First-principles data

Ca6N3I2Br (P-3m1, #164)
functional: r²SCAN
lattice contribution to the thermal conductivity along a at 300 K (Boltzmann transport, r2SCAN functional): 4.83 W/m·K
b-axis κl at T = 300 K obtained by solving the BTE with the r²SCAN functional: 4.83 W/m·K
lattice thermal conductivity along [001] at 300 K obtained by solving the BTE with r2SCAN force constants: 2.24 W/m·K
phonon MFP at 50% of cumulative κL at 300 K from the Boltzmann transport equation with r2SCAN: 12.3 nm
mean κ_lat at 300 K with no phonon–isotope scattering (r2SCAN phonon BTE): 3.99 W/m·K
4ph scattering rate Γ_4ph normalised by the total rate for heat-carrying modes at 300 K (BTE with r2SCAN force constants): 7.8 %

AlInO3 (C2/m, #12)
functional: r²SCAN
lattice contribution to the thermal conductivity along a at 300 K (Boltzmann transport, r2SCAN functional): 13.91 W/m·K
b-axis κl at T = 300 K obtained by solving the BTE with the r²SCAN functional: 33.30 W/m·K
lattice thermal conductivity along [001] at 300 K obtained by solving the BTE with r2SCAN force constants: 21.90 W/m·K
phonon MFP at 50% of cumulative κL at 300 K from the Boltzmann transport equation with r2SCAN: 102.7 nm
mean κ_lat at 300 K with no phonon–isotope scattering (r2SCAN phonon BTE): 23.14 W/m·K
4ph scattering rate Γ_4ph normalised by the total rate for heat-carrying modes at 300 K (BTE with r2SCAN force constants): 4.3 %